1. trigonal K2LaTi2OsO9 (space group P-3m1): r2SCAN+U D_calc 5.99 g cm⁻³, energy relative to the most stable decomposition products 23 meV/atom
2. monoclinic Nb2Pd8In (space group C2/m): r2SCAN average volume per atom 15.8 A^3/atom
3. Fr2Pd3NpS6 (space group Fmmm): r2SCAN+rVV10 absolute value of the spin moment μS at the Np site (SOC included) 2.68 Bohr magnetons
4. Hg(NO3)I (space group Pnma): r2SCAN+rVV10 effective mass of electrons 1.10 m_0
5. monoclinic MgIn2F4 (space group C2/c), (110) surface plane, In termination above F: r2SCAN outward displacement of the outermost In atoms relative to the slab centre -0.11 Å
6. InBi2 (space group I4/mmm): r2SCAN+rVV10 calculated energy band gap 0.00 eV
7. tetragonal Mn4Rh5Zn (space group P4/mmm): r2SCAN (remark: metallic, and in good metals electrons carry most of the heat) Pugh's ratio B/G 2.12, longitudinal speed of sound 5.57 km/s, transverse elastic wave velocity vt 3.00 km/s, average acoustic velocity 3.34 km/s, Debye temp. 416 K, lower limit of lattice thermal conductivity 1.1 W/(m K)
8. orthorhombic Tl4BrCl3 (space group Pmmm): r2SCAN+rVV10 convex hull distance ΔE_hull 4 meV/atom, cohesive energy of the solid 3.00 eV/atom, D_calc 7.39 g cm⁻³, ΔEf with SOC -1.057 eV/atom
9. trigonal Pd2In3 (space group P-3m1), uniaxial strain ε = +2.4% along [0001]: PBEsol average volume per atom 19.8 A^3/atom
10. CsKRb2Mg4Bi4 (space group I4mm), on the lattice of CsKRb2Mg4Sb4: r2SCAN (remark: doubtful) ε∞ (isotropic average) 7.859, zero-frequency electronic refractive index (directional average) 2.803
11. LiMg2GeP3 (space group Cc): r2SCAN ΔHf -0.55 eV/atom
12. rhombohedral NaCa3OsO6 (space group R-3c): r2SCAN distance between the nearest osmium and oxygen atoms 1.97 Å, distance between the nearest sodium and oxygen atoms 2.33 Å, distance between the nearest calcium and oxygen atoms 2.37 Å